Computed values

According to r2SCAN with HSE06 band edges, an YIr/InP(100) stack (remark: this method failed its lab check) has an electron barrier of 0.12 eV and a hole barrier of 1.21 eV.
According to r2SCAN with HSE06 band edges, a Ru₂Si/AlGaSb₂(001) stack (remark: this method failed a lab check: a barrier's change between two contacts on one III–V crystal; this method failed a lab check: a barrier's change between two nitrides or other such compounds on Si or Ge) has an electron barrier of 0.54 eV and a hole barrier of 0.31 eV.
At the r2SCAN with HSE06 band edges level, a Pt₃In/Si(111) stack (remark: this method failed its lab check) shows an electron barrier of 0.73 eV and a hole barrier of 0.39 eV.
According to r2SCAN+rVV10 with HSE06 band edges, 1L α-In₂Se₃ (tetrahedral In down) on a Ni(100) electrode (remark: the sheet didn't stay whole; this method failed a lab check: a barrier's change between two contacts, against spectra) has an electron barrier of 0.268 eV and a hole barrier of 1.269 eV.